Computed values

Crystal; Symmetry; Method; Elastic modulus c11 [GPa]; Elastic modulus c12 [GPa]; Elastic modulus c13 [GPa]; Elastic modulus c22 [GPa]; Elastic modulus c23 [GPa]; Elastic modulus c33 [GPa]
Ba6PN2; C2/m; r²SCAN+rVV10; 25.0; 6.3; 13.5; 37.9; 14.1; 31.2